Compound; Space group; Functional; Unit-cell volume [Å³]; Number of formula units Z
tetragonal KNaMg2P2; P4mm; GGA-PBEsol; 137.3; 1
tetragonal SrAg2GaSn; I4mm; HISS; 239.3; 2